Simulation summary

Task: estimate the DFT (r2SCAN) result for ZrRh2Au (P4/mmm).
Answer: energy above the hull (EAH) 0.0 meV per atom, E_coh per atom 5.72 eV atom⁻¹, density of states at the Fermi energy 0.72 per eV per atom, Sommerfeld constant without mass enhancement 6.76 mJ/(mol K²), density 12.83 g cm⁻³ and formation enthalpy with spin-orbit coupling -0.741 eV atom⁻¹

Task: estimate the DFT (r2SCAN) result for Zr2NiAl2 (C2/c).
Answer: energy above the hull (EAH) 99 meV per atom, E_coh per atom 5.17 eV atom⁻¹, density of states at the Fermi energy 0.87 per eV per atom, Sommerfeld constant without mass enhancement 10.20 mJ/(mol K²) and density 5.61 g cm⁻³

Task: estimate the DFT (r2SCAN) result for Ba5Mg4Ga4 (I4/m).
Answer: energy above the hull (EAH) 46 meV per atom, E_coh per atom 2.49 eV atom⁻¹, density of states at the Fermi energy 0.72 per eV per atom, Sommerfeld constant without mass enhancement 22.1 mJ/(mol K²) and density 4.26 g cm⁻³

Q: What does DFT (r2SCAN) give for Tm6Co2Ga (Immm)?
A: The energy above the hull (EAH) is 10 meV per atom, the density of states at the Fermi energy is 0.63 per eV per atom, the Sommerfeld constant without mass enhancement is 13.41 mJ/(mol K²), the density is 9.79 g cm⁻³ and the total magnetic moment without the 4f contribution is 0.00 μB per formula unit.

Q: What does DFT (r2SCAN) give for AgZrTiS4 (Imm2)?
A: The energy above the hull (EAH) is 30 meV per atom, the E_coh per atom is 4.96 eV atom⁻¹, the density of states at the Fermi energy is 0.31 per eV per atom, the Sommerfeld constant without mass enhancement is 5.18 mJ/(mol K²) and the density is 4.27 g cm⁻³.

Q: What does DFT (r2SCAN) give for Ca2Zn7Ga (P-4m2)?
A: The energy above the hull (EAH) is 33 meV per atom, the E_coh per atom is 2.02 eV atom⁻¹, the density of states at the Fermi energy is 0.39 per eV per atom, the Sommerfeld constant without mass enhancement is 9.3 mJ/(mol K²) and the density is 5.43 g cm⁻³.

Q: What does DFT (r2SCAN) give for YU2N2S3 (I4/mmm)?
A: The energy above the hull (EAH) is 0.0 meV per atom, the E_coh per atom is 6.18 eV atom⁻¹, the density of states at the Fermi energy is 0.37 per eV per atom, the Sommerfeld constant without mass enhancement is 7.04 mJ/(mol K²), the density is 7.47 g cm⁻³ and the formation enthalpy with spin-orbit coupling is -2.025 eV atom⁻¹.

Task: estimate the DFT (r2SCAN) result for Sc6O (Pnma).
Answer: energy above the hull (EAH) 32 meV per atom, E_coh per atom 4.74 eV atom⁻¹, density of states at the Fermi energy 0.80 per eV per atom, Sommerfeld constant without mass enhancement 13.30 mJ/(mol K²) and density 3.24 g cm⁻³

Q: What does DFT (r2SCAN) give for YZrNi4Ga2 (P-6m2)?
A: The energy above the hull (EAH) is 19 meV per atom, the E_coh per atom is 4.83 eV atom⁻¹, the density of states at the Fermi energy is 0.68 per eV per atom, the Sommerfeld constant without mass enhancement is 12.80 mJ/(mol K²) and the density is 7.55 g cm⁻³.

Q: What does DFT (r2SCAN) give for Zr6MoCo5 (Cmmm)?
A: The energy above the hull (EAH) is 35 meV per atom, the E_coh per atom is 5.53 eV atom⁻¹, the density of states at the Fermi energy is 0.60 per eV per atom, the Sommerfeld constant without mass enhancement is 16.8 mJ/(mol K²) and the density is 7.71 g cm⁻³.

Q: What does DFT (r2SCAN) give for Ca2Pt7GaP3 (I-4m2)?
A: The energy above the hull (EAH) is 0.0 meV per atom, the E_coh per atom is 5.31 eV atom⁻¹, the density of states at the Fermi energy is 0.31 per eV per atom, the Sommerfeld constant without mass enhancement is 9.6 mJ/(mol K²), the density is 12.27 g cm⁻³ and the formation enthalpy with spin-orbit coupling is -0.901 eV atom⁻¹.

Q: What does DFT (r2SCAN) give for SrYPd10 (Pmmm)?
A: The energy above the hull (EAH) is 34 meV per atom, the E_coh per atom is 4.36 eV atom⁻¹, the density of states at the Fermi energy is 0.95 per eV per atom, the Sommerfeld constant without mass enhancement is 26.9 mJ/(mol K²) and the density is 9.46 g cm⁻³.

Task: estimate the DFT (r2SCAN) result for Ba2Pd5Ga4 (Fmmm).
Answer: energy above the hull (EAH) 26 meV per atom, E_coh per atom 4.00 eV atom⁻¹, density of states at the Fermi energy 0.51 per eV per atom, Sommerfeld constant without mass enhancement 13.3 mJ/(mol K²) and density 7.88 g cm⁻³

Q: What does DFT (r2SCAN) give for Ti2Rh6B (Fm-3m)?
A: The energy above the hull (EAH) is 0.0 meV per atom, the E_coh per atom is 6.09 eV atom⁻¹, the density of states at the Fermi energy is 0.56 per eV per atom, the Sommerfeld constant without mass enhancement is 11.79 mJ/(mol K²) and the density is 10 g cm⁻³.

Task: estimate the DFT (r2SCAN) result for Ag5SeF4 (I4/m).
Answer: energy above the hull (EAH) 17 meV per atom, E_coh per atom 3.01 eV atom⁻¹, density of states at the Fermi energy 0.47 per eV per atom, Sommerfeld constant without mass enhancement 11.2 mJ/(mol K²) and density 7.31 g cm⁻³

Q: What does DFT (r2SCAN) give for SnRuSe (P2_1/c)?
A: The energy above the hull (EAH) is 88 meV per atom, the E_coh per atom is 4.28 eV atom⁻¹, the density of states at the Fermi energy is 0.69 per eV per atom, the Sommerfeld constant without mass enhancement is 4.86 mJ/(mol K²), the density is 8.13 g cm⁻³ and the formation enthalpy with spin-orbit coupling is -0.254 eV atom⁻¹.